Computed values

When trigonal SnGeSiO6 in P312, trigonal (-1.5% biaxial strain in the (0001) plane) is calculated with PBEsol, the lowest optical phonon at the zone centre (negative if imaginary) is 204.5 cm⁻¹, the mean electronic relative permittivity is 4.166, the long-wavelength refractive index (mean over directions) is 2.041 and the birefringence (extraordinary less ordinary index) is -0.016.
When Co2PtPd in P4/nmm is calculated with EAM (force field), the lowest optical phonon at the zone centre (negative if imaginary) is 53.47 cm⁻¹.
We ran MACE-MPA-0 (machine-learned potential) on monoclinic BaPd2Sn2 in C2/m, monoclinic (+0.8% uniaxial strain along [100]) and found that its lowest optical phonon at the zone centre (negative if imaginary) is 57.31 cm⁻¹.
We ran r2SCAN on orthorhombic Ag3PS4 in Pmn2_1, orthorhombic (-1% biaxial strain in the (100) plane) and found that its lowest optical phonon at the zone centre (negative if imaginary) is 24.37 cm⁻¹, its mean electronic relative permittivity is 6.478 and its long-wavelength refractive index (mean over directions) is 2.545.
We ran r2SCAN on rhombohedral NiZrO3 in R-3, rhombohedral (+0.5% biaxial strain in the (10-10) plane) and found that its lowest optical phonon at the zone centre (negative if imaginary) is 167.3 cm⁻¹.
When trigonal LiHgBiF6 in P3, trigonal is calculated with PBEsol, the lowest optical phonon at the zone centre (negative if imaginary) is 57.43 cm⁻¹, the mean electronic relative permittivity is 3.480, the long-wavelength refractive index (mean over directions) is 1.865 and the birefringence (extraordinary less ordinary index) is 0.046.
When monoclinic Ba2Ca2IBr7 in Cm, monoclinic is calculated with HSE06+D3(BJ), the lowest optical phonon at the zone centre (negative if imaginary) is 14.97 cm⁻¹.
We ran HSE06 on monoclinic Rb2SnF2Cl4 in C2/m, monoclinic (on the lattice of Rb2GeF2Cl4) and found that its lowest optical phonon at the zone centre (negative if imaginary) is -42.32 cm⁻¹.
When monoclinic Y2Sc3N5 in C2/m, monoclinic is calculated with LC-ωPBE, the lowest optical phonon at the zone centre (negative if imaginary) is 160.6 cm⁻¹.
We ran HSE06+D3(BJ) on orthorhombic BrF3 in Cmc2_1, orthorhombic and found that its lowest optical phonon at the zone centre (negative if imaginary) is 54.93 cm⁻¹.
We ran PBEsol on cubic Ca2AlTaO6 in Fm-3m, cubic and found that its lowest optical phonon at the zone centre (negative if imaginary) is -195.2 cm⁻¹, its mean electronic relative permittivity is 4.430, its onset of strong absorption (10 per μm) is 4.445 eV, its reflectance at 589 nm is 14.98 %, its refractive index at 589 nm is 2.263 and its extinction coefficient at 589 nm is 0.000.
When hexagonal Hf2TiN in P6_3/mmc, hexagonal is calculated with PBEsol, the lowest optical phonon at the zone centre (negative if imaginary) is 40.29 cm⁻¹.
We ran PBEsol on YZrF6 in Fm-3m (+1.5% uniaxial strain along [110]) and found that its lowest optical phonon at the zone centre (negative if imaginary) is 58.74 cm⁻¹.
When WC-type ZrS is calculated with LDA, the lowest optical phonon at the zone centre (negative if imaginary) is 322.0 cm⁻¹.
We ran HSE06 on NaICl2 in C2/c (+2% biaxial strain in the (001) plane, other dimensions held) and found that its lowest optical phonon at the zone centre (negative if imaginary) is 28.67 cm⁻¹.
When CaYAg2Ge2 in P-3m1 is calculated with r2SCAN, the lowest optical phonon at the zone centre (negative if imaginary) is -47.84 cm⁻¹.